DFT results

SrAl2O4 (P21), temperature: 600 by Boltzmann equation in PET-MAD, on a structure that the potential relaxed and DFT didn't → share of the lattice thermal conductivity that is tunnelling between modes at 600 K by the Boltzmann equation in a learned potential 49.00 %, share of the heat-carrying phonons' scattering that is by four-phonon collisions at 600 K by the Boltzmann equation in a learned potential 11.0 %, free path beyond which half of the heat is carried at 600 K by the Boltzmann equation in a learned potential 5.6 nm, lattice thermal conductivity along a at 600 K by the Boltzmann equation in a learned potential 2.01 W/(m K), lattice thermal conductivity along b at 600 K by the Boltzmann equation in a learned potential 1.47 W/(m K), lattice thermal conductivity along c at 600 K by the Boltzmann equation in a learned potential 1.64 W/(m K)